Computed values

When hexagonal Hf₄AuInC₂ (P6̄m2) is calculated with DFT (r2SCAN), the field gradient Vzz (In) is -26.8 ×10²¹ V/m², the field gradient's asymmetry (In) is 0.00, the quadrupole coupling size (In) is 501 MHz, the highest NQR line (In) is 83.5 MHz and the field gradient's asymmetry (C) is 0.00.
When hexagonal BaCdGe (P6₃/mmc) is calculated with DFT (r2SCAN), the field gradient Vzz (Ge) is -5.98 ×10²¹ V/m², the field gradient's asymmetry (Ge) is 0.00, the quadrupole coupling size (Ge) is 28.3 MHz and the highest NQR line (Ge) is 4.72 MHz.
We ran DFT (r2SCAN) on rhombohedral Sc₄Zn₃Si (R3̄m) and found that its field gradient Vzz (Si) is -0.34 ×10²¹ V/m² and its field gradient's asymmetry (Si) is 0.00.
When rhombohedral YNi₂Cu (R3̄m) is calculated with DFT (r2SCAN), the field gradient Vzz (Y) is -8.11 ×10²¹ V/m², the field gradient's asymmetry (Y) is 0.00, the field gradient Vzz (Ni) is 4.40 ×10²¹ V/m², the field gradient's asymmetry (Ni) is 0.00, the quadrupole coupling size (Ni) is 17.2 MHz and the highest NQR line (Ni) is 8.61 MHz.
When Y2NiAg3 (Pmm2) is calculated with DFT (r2SCAN), the field gradient Vzz (Ni) is 3.81 ×10²¹ V/m², the field gradient's asymmetry (Ni) is 0.93, the quadrupole coupling size (Ni) is 14.9 MHz and the highest NQR line (Ni) is 8.47 MHz.
We ran DFT (r2SCAN) on orthorhombic Ac₂TiN₃H (Immm) and found that its field gradient Vzz (Ac) is 7.32 ×10²¹ V/m², its field gradient's asymmetry (Ac) is 0.74, its field gradient Vzz (Ti) is 12.9 ×10²¹ V/m², its field gradient's asymmetry (Ti) is 0.02, its quadrupole coupling size (Ti) is 76.7 MHz and its highest NQR line (Ti) is 16.4 MHz.
We ran DFT (r2SCAN) on cubic BaYRh₄ (F4̄3m) and found that its field gradient Vzz (Ba) is 0.00 ×10²¹ V/m², its field gradient Vzz (Y) is 0.00 ×10²¹ V/m², its field gradient Vzz (Rh) is -5.41 ×10²¹ V/m² and its field gradient's asymmetry (Rh) is 0.00.
When orthorhombic Ba₂Nd₂Fe₄O₁₁ (Cmmm) is calculated with r2SCAN+U, the field gradient Vzz (Ba) is 7.45 ×10²¹ V/m², the field gradient's asymmetry (Ba) is 0.83, the quadrupole coupling size (Ba) is 42.5 MHz and the highest NQR line (Ba) is 23.6 MHz.
We ran DFT (r2SCAN) on rhombohedral YAg(SO₄)₂ (R3̄) and found that its field gradient Vzz (Ag) is 0.73 ×10²¹ V/m², its field gradient's asymmetry (Ag) is 0.00, its field gradient Vzz (Y) is -2.89 ×10²¹ V/m², its field gradient's asymmetry (Y) is 0.00, its field gradient Vzz (S) is -3.25 ×10²¹ V/m² and its field gradient's asymmetry (S) is 0.00.
We ran DFT (r2SCAN) on Rb2TeOF4 (Cmcm) and found that its field gradient Vzz (Te) is -83.1 ×10²¹ V/m², its field gradient's asymmetry (Te) is 0.01, its field gradient Vzz (O) is 12.7 ×10²¹ V/m², its field gradient's asymmetry (O) is 0.06, its quadrupole coupling size (O) is 7.85 MHz and its highest NQR line (O) is 2.35 MHz.
We ran DFT (r2SCAN) on monoclinic lanthanum orthoantimonate (P2₁/c) and found that its field gradient Vzz (La) is 10.5 ×10²¹ V/m², its field gradient's asymmetry (La) is 0.86, its quadrupole coupling size (La) is 52.3 MHz, its highest NQR line (La) is 10.3 MHz, its field gradient Vzz (Sb) is 3.67 ×10²¹ V/m² and its field gradient's asymmetry (Sb) is 0.82.
When tetragonal BaScPd (P4/nmm) is calculated with DFT (r2SCAN), the field gradient Vzz (Ba) is 2.61 ×10²¹ V/m², the field gradient's asymmetry (Ba) is 0.00, the quadrupole coupling size (Ba) is 14.9 MHz, the highest NQR line (Ba) is 7.44 MHz, the field gradient Vzz (Sc) is 1.38 ×10²¹ V/m² and the field gradient's asymmetry (Sc) is 0.00.
We ran r2SCAN+rVV10 on monoclinic C₈H₄ClNO₂Te (P2₁/c) and found that its field gradient Vzz (Cl) is 16.1 ×10²¹ V/m², its field gradient's asymmetry (Cl) is 0.06, its quadrupole coupling size (Cl) is 31.9 MHz and its highest NQR line (Cl) is 15.9 MHz.
We ran DFT (r2SCAN) on tetragonal SrPt₂GeSi (P4/nmm) and found that its field gradient Vzz (Si) is -2.79 ×10²¹ V/m² and its field gradient's asymmetry (Si) is 0.00.
When rhombohedral AlCr₂VO₆ (R3) is calculated with r2SCAN+U, the field gradient Vzz (Al) is 0.46 ×10²¹ V/m², the field gradient's asymmetry (Al) is 0.00, the quadrupole coupling size (Al) is 1.63 MHz, the highest NQR line (Al) is 0.489 MHz, the field gradient Vzz (V) is 8.17 ×10²¹ V/m² and the field gradient's asymmetry (V) is 0.00.
We ran DFT (r2SCAN) on Co2N (Pbcn) and found that its field gradient Vzz (Co) is 4.48 ×10²¹ V/m², its field gradient's asymmetry (Co) is 0.66, its quadrupole coupling size (Co) is 45.5 MHz, its highest NQR line (Co) is 9.30 MHz, its field gradient Vzz (N) is -0.58 ×10²¹ V/m² and its field gradient's asymmetry (N) is 0.49.
We ran DFT (r2SCAN) on monoclinic SrYNiSe₃ (C2/m) and found that its field gradient Vzz (Sr) is 2.35 ×10²¹ V/m², its field gradient's asymmetry (Sr) is 0.86, its quadrupole coupling size (Sr) is 17.3 MHz, its highest NQR line (Sr) is 2.71 MHz, its field gradient Vzz (Ni) is 12.7 ×10²¹ V/m² and its field gradient's asymmetry (Ni) is 0.19.
We ran DFT (r2SCAN) on YbFeNiGe2 (I-4m2) and found that its field gradient Vzz (Fe) is -1.43 ×10²¹ V/m², its field gradient's asymmetry (Fe) is 0.64, its field gradient Vzz (Ni) is 0.40 ×10²¹ V/m², its field gradient's asymmetry (Ni) is 0.91, its quadrupole coupling size (Ni) is 1.58 MHz and its highest NQR line (Ni) is 0.895 MHz.
When rhombohedral K₂AgRuBr₆ (R3̄m) is calculated with r2SCAN+rVV10, the field gradient Vzz (Ag) is -0.61 ×10²¹ V/m² and the field gradient's asymmetry (Ag) is 0.26.
When orthorhombic titanium(III) oxyfluoride (Pmmn) is calculated with r2SCAN+U+rVV10, the field gradient Vzz (Ti) is 3.64 ×10²¹ V/m², the field gradient's asymmetry (Ti) is 0.03, the quadrupole coupling size (Ti) is 21.7 MHz, the highest NQR line (Ti) is 4.66 MHz, the field gradient Vzz (O) is -1.93 ×10²¹ V/m² and the field gradient's asymmetry (O) is 0.25.
When orthorhombic CuZnSnO₄ (Imma) is calculated with r2SCAN+U, the field gradient Vzz (Cu) is -17.6 ×10²¹ V/m², the field gradient's asymmetry (Cu) is 0.03, the quadrupole coupling size (Cu) is 93.4 MHz, the highest NQR line (Cu) is 46.7 MHz, the field gradient Vzz (Zn) is -0.45 ×10²¹ V/m² and the field gradient's asymmetry (Zn) is 0.58.
We ran DFT (r2SCAN) on tetragonal SrEuAg₂Te₂F₂ (P4mm) and found that its field gradient Vzz (Ag) is -1.89 ×10²¹ V/m², its field gradient's asymmetry (Ag) is 0.14, its field gradient Vzz (Sr) is 3.62 ×10²¹ V/m², its field gradient's asymmetry (Sr) is 0.00, its quadrupole coupling size (Sr) is 26.7 MHz and its highest NQR line (Sr) is 4.45 MHz.
When Rb2NpSbTe4 (P2/m) is calculated with r2SCAN+rVV10, the field gradient Vzz (Sb) is 3.82 ×10²¹ V/m², the field gradient's asymmetry (Sb) is 0.79, the quadrupole coupling size (Sb) is 50.1 MHz and the highest NQR line (Sb) is 13.7 MHz.
When rhombohedral LaCo₂Zn (R3m) is calculated with DFT (r2SCAN), the field gradient Vzz (La) is -14.0 ×10²¹ V/m², the field gradient's asymmetry (La) is 0.00, the quadrupole coupling size (La) is 69.9 MHz, the highest NQR line (La) is 15.0 MHz, the field gradient Vzz (Zn) is 5.77 ×10²¹ V/m² and the field gradient's asymmetry (Zn) is 0.00.
We ran DFT (r2SCAN) on CoNi5Pt2 (C2/m) and found that its field gradient Vzz (Co) is 0.66 ×10²¹ V/m², its quadrupole coupling size (Co) is 6.74 MHz and its highest NQR line (Co) is 1.42 MHz.
When NaBeMnSe3 (Cmcm) is calculated with DFT (r2SCAN), the field gradient Vzz (Na) is 0.37 ×10²¹ V/m², the field gradient's asymmetry (Na) is 0.35, the quadrupole coupling size (Na) is 0.930 MHz, the highest NQR line (Na) is 0.475 MHz, the field gradient Vzz (Be) is 0.08 ×10²¹ V/m² and the field gradient's asymmetry (Be) is 0.70.
When tetragonal La₂Pt₄SnSb₃ (P4̄m2) is calculated with DFT (r2SCAN), the field gradient Vzz (La) is -2.12 ×10²¹ V/m², the field gradient's asymmetry (La) is 0.88, the quadrupole coupling size (La) is 10.5 MHz, the highest NQR line (La) is 2.07 MHz, the field gradient Vzz (Sn) is -13.8 ×10²¹ V/m² and the field gradient's asymmetry (Sn) is 0.00.
When orthorhombic potassium tetrachlorostannate(II) (Cmmm) is calculated with r2SCAN+rVV10, the field gradient Vzz (K) is -0.88 ×10²¹ V/m², the field gradient's asymmetry (K) is 0.40, the quadrupole coupling size (K) is 1.28 MHz, the highest NQR line (K) is 0.656 MHz, the field gradient Vzz (Sn) is 3.07 ×10²¹ V/m² and the field gradient's asymmetry (Sn) is 0.56.
We ran DFT (r2SCAN) on hexagonal Ba₂SrGa₂Al₃ (P6₃/mmc) and found that its field gradient Vzz (Ba) is 0.10 ×10²¹ V/m², its field gradient's asymmetry (Ba) is 0.00, its quadrupole coupling size (Ba) is 0.581 MHz, its highest NQR line (Ba) is 0.290 MHz, its field gradient Vzz (Sr) is -0.34 ×10²¹ V/m² and its field gradient's asymmetry (Sr) is 0.00.
We ran r2SCAN+rVV10 on Np2SnCl8 (C2/m) and found that its field gradient Vzz (Sn) is 8.43 ×10²¹ V/m² and its field gradient's asymmetry (Sn) is 0.09.
We ran r2SCAN+U on monoclinic Na₂BaPuCl₈ (P2/m) and found that its field gradient Vzz (Na) is 0.56 ×10²¹ V/m², its field gradient's asymmetry (Na) is 0.46, its quadrupole coupling size (Na) is 1.40 MHz, its highest NQR line (Na) is 0.727 MHz, its field gradient Vzz (Ba) is -14.2 ×10²¹ V/m² and its field gradient's asymmetry (Ba) is 0.70.
We ran DFT (r2SCAN) on orthorhombic BaRu₂Si₂ (Fddd) and found that its field gradient Vzz (Ba) is 11.4 ×10²¹ V/m², its field gradient's asymmetry (Ba) is 0.68, its quadrupole coupling size (Ba) is 65.0 MHz, its highest NQR line (Ba) is 34.9 MHz, its field gradient Vzz (Ru) is 7.07 ×10²¹ V/m² and its field gradient's asymmetry (Ru) is 0.51.